First-principles data

At the r²SCAN level, BiPu2Sb (space group P4/mmm, #123) shows a cell volume (4 atoms) of 130.5 Å³.